First-principles data

With HSE06 hybrid DFT, we obtain for Y$_{2}$InGa$_{2}$N$_{5}$ (I4mm) (lattice parameters set to Sc$_{2}$InGa$_{2}$N$_{5}$ values) a calculated energy band gap of 1.29 eV.
Calculations on In6MoO12 (R-3) with HSE06 hybrid DFT yield a calculated energy band gap of 3.15 eV.
With HSE06 hybrid DFT, we obtain for GdHSe (P-6m2) a calculated energy band gap of 2.34 eV.
With HSE06 hybrid DFT, we obtain for MnCo3Pt2Ni2 (P-4m2) (at 4 GPa) a calculated energy band gap of 0.00 eV.
Calculations on GeTe (P6$_{3}$mc) with HSE06 with spin-orbit coupling yield a calculated energy band gap of 1.02 eV. When GeTe (R3m) is measured, the optical gap is 0.8 eV (crystalline, approximate absorption edge, probably Burstein-shifted above the true gap).
With HSE06 hybrid DFT, we obtain for Zr$_{2}$N$_{2}$Te (P6$_{3}$/mmc) a calculated energy band gap of 0.00 eV.
Calculations on Sc$_{2}$GaN$_{3}$ (Immm) ((001) in-plane biaxial strain of -1.2%) with B3LYP yield a calculated energy band gap of 2.30 eV.
Calculations on ScVCoB6 (P2/m) with r2SCAN meta-GGA yield a calculated energy band gap of 0.00 eV.
Calculations on SnF$_{3}$ (R-3) with DD-RSH-CAM with spin-orbit coupling yield a calculated energy band gap of 6.65 eV.
Calculations on Ba$_{2}$NiPtRu$_{2}$Ge$_{4}$ (P-4m2) (2/2 superlattice) with DFT (PBEsol) yield a calculated energy band gap of 0.00 eV.
Calculations on an YPdAuAg(100) slab (I-4m2) (6.2 Å thick) with MS1 yield a calculated energy band gap of 0.00 eV.
Calculations on KLiMnSe$_{2}$ (I-4m2) with HSE06 hybrid DFT yield a calculated energy band gap of 3.01 eV.
Calculations on La$_{5}$YN$_{5}$ (C2/m) with r2SCAN meta-GGA yield a calculated energy band gap of 0.00 eV.
With MS0, we obtain for LuCoSi (P4/nmm) a calculated energy band gap of 0.00 eV.
With HSE06 hybrid DFT, we obtain for Pb$_{6}$S$_{2}$SeTe$_{3}$ (C2/m) ((001) in-plane biaxial strain of +0.75%) a calculated energy band gap of 1.07 eV.
Calculations on a LaRu$_{2}$GeP(100) slab (I4mm) (4.1 Å thick) with r²SCAN+SOC yield a calculated energy band gap of 0.00 eV.
With HSE06 hybrid DFT, we obtain for AgScSbS$_{4}$ (Imma) a calculated energy band gap of 0.00 eV.
With r2SCAN meta-GGA, we obtain for Li$_{2}$U$_{3}$V$_{2}$O$_{15}$ (I4$_{1}$/amd) a calculated energy band gap of 2.71 eV.
With HSE06 hybrid DFT, we obtain for a random alloy of Pb0.933Ge0.067Se (Fm-3m) a calculated energy band gap of 0.82 eV.
With HSE06 hybrid DFT, we obtain for Pb2IBrF2 (P4mm) a calculated energy band gap of 3.00 eV.
Calculations on ordered SrLuCuSe$_{1.5}$S$_{1.5}$ (Cm) with r2SCAN meta-GGA yield a calculated energy band gap of 1.42 eV.
With HSE06 hybrid DFT, we obtain for KSrScCl6 (P-31c) a calculated energy band gap of 5.76 eV.
With PBE0, we obtain for fluorite CaF$_{2}$ a calculated energy band gap of 10.13 eV. As measured, it has a band gap of 11.8 eV (indirect).
Calculations on triplite-type Co2(PO4)F (C2/c) with r²SCAN+U yield a calculated energy band gap of 3.72 eV.